Q: What does r²SCAN give for NiRh7S12 (P1)?
A: The G is 78 GPa and the Young's modulus of elasticity is 199 GPa.

Q: What does r²SCAN give for Sc2Ba3O6 (I4/mmm, No. 139)?
A: The G is 49 GPa and the Young's modulus of elasticity is 126 GPa.

Q: What does r²SCAN give for hexagonal Pd2Ge?
A: The G is 43.0 GPa, the Young's modulus of elasticity is 119 GPa, the Poisson's ratio σ is 0.38, the ρ_calc is 10.5 g/cc, the bulk modulus B is 165 GPa and the elastic anisotropy (universal index) is 1.9.
Measurements on Pd2Ge (P-62m) find a density of 10.69 g/cm³ (Fe2P type, X-ray density).

Task: estimate the r²SCAN result for Co2Lu3Si3 (Cmcm, No. 63).
Answer: G 83.9 GPa and Young's modulus of elasticity 203 GPa

Task: estimate the r²SCAN result for AlNi4Mn3 (Im-3m, No. 229).
Answer: G 48 GPa and Young's modulus of elasticity 130 GPa

Task: estimate the r²SCAN result for CuIn3P2Te2 (P-4m2).
Answer: G 27 GPa and Young's modulus of elasticity 71 GPa

Task: estimate the r2SCAN+U result for VBaF4 (Cmcm, No. 63).
Answer: G 21.7 GPa, Young's modulus of elasticity 56.9 GPa, Poisson's ratio σ 0.31, ρ_calc 4.81 g/cc, bulk modulus B 43.3 GPa and elastic anisotropy (universal index) 2.6

Task: estimate the r²SCAN result for PdGeS (Pca2_1, No. 29).
Answer: G 63.4 GPa, Young's modulus of elasticity 161 GPa, Poisson's ratio σ 0.27, ρ_calc 6.77 g/cc, bulk modulus B 118 GPa and elastic anisotropy (universal index) 0.38

Q: What does r²SCAN give for Ga4Zn4Mg (I4/mmm, No. 139)?
A: The G is 10.7 GPa, the Young's modulus of elasticity is 30.5 GPa, the Poisson's ratio σ is 0.43, the ρ_calc is 6.40 g/cc, the bulk modulus B is 68.5 GPa and the elastic anisotropy (universal index) is 5.9.

Q: What does r²SCAN give for HfMg4Sc (P4/mmm, No. 123)?
A: The G is 36.1 GPa, the Young's modulus of elasticity is 88.2 GPa, the Poisson's ratio σ is 0.22, the ρ_calc is 3.98 g/cc, the bulk modulus B is 52.8 GPa and the elastic anisotropy (universal index) is 1.3.

Q: What does r²SCAN give for GaZr10Sb6 (P-31m, No. 162)?
A: The G is 61.7 GPa, the Young's modulus of elasticity is 158 GPa, the Poisson's ratio σ is 0.28, the ρ_calc is 7.67 g/cc, the bulk modulus B is 119 GPa and the elastic anisotropy (universal index) is 0.60.

Q: What does r²SCAN give for V2BC (Cmcm, No. 63)?
A: The G is 194 GPa and the Young's modulus of elasticity is 474 GPa.

Task: estimate the r²SCAN result for delta-InNi.
Answer: G 46 GPa and Young's modulus of elasticity 125 GPa

Q: What does r2SCAN+U give for CuFeGa4O8 (P-1)?
A: The G is 75 GPa and the Young's modulus of elasticity is 198 GPa.

Q: What does r2SCAN+U give for SrCrAs2O8 (C2/m, No. 12)?
A: The G is 47.4 GPa, the Young's modulus of elasticity is 116 GPa, the Poisson's ratio σ is 0.22, the ρ_calc is 4.36 g/cc, the bulk modulus B is 61.2 GPa and the elastic anisotropy (universal index) is 0.78.

Q: What does r²SCAN give for W2ZnCuO8 (P1, No. 1)?
A: The G is 52.8 GPa, the Young's modulus of elasticity is 139 GPa, the Poisson's ratio σ is 0.31, the ρ_calc is 7.83 g/cc, the bulk modulus B is 99.0 GPa and the elastic anisotropy (universal index) is 1.6.